crystal	space group	functional	remark	total magnetic moment per formula unit [Bohr magnetons]
Cs₂RbScF₆	Fm3̄m	r2SCAN meta-GGA	-	0.00
Mn₂OsSi	Pmmm	PBEsol+SOC	doubtful; another spin order may be lower	2.01
Sr₃Al₃N₅	P1̄	r2SCAN meta-GGA	-	0.00
alpha-lithium gallate	-	HSE06 hybrid DFT	-	0.00
NaLiFeF4	Imma	r2SCAN meta-GGA	another spin order may be lower	4.00
MgRh₆Sb₄	P6̄m2	r2SCAN meta-GGA	-	0.00
half-Heusler MnIrSn	-	HSEsol	in its own antiferromagnetic order	0.00
o-Fe₇C₃	Pnma	HSE06+D3	in its own antiferromagnetic order	0.00
In₂P₃N₇	C2	r2SCAN meta-GGA	-	0.00
Au₂Ir₂Te₅	P2₁/m	r2SCAN+rVV10	-	0.00
AcAu₂	I4₁/amd	DFT (PBEsol)	-	0.00
Y2ZrBe4S	R-3m	r2SCAN meta-GGA	-	0.00
GdMg₂Cu	Cmcm	r2SCAN meta-GGA	the magnetic order is undecided	0.00
LaRuGa	P4/nmm	r2SCAN meta-GGA	-	0.00
Ca2RuAg3O6	C2/m	optPBE-vdW	other calculations of this phase find no net moment	2.92
UPtPb	P6̄2m	BLYP+SOC	another spin order may be lower	2.29